Calculated properties

Q: What does r2SCAN+rVV10 give for BaNa4P2 (R-3m)?
A: The distance to the next valence band is 0.00 eV.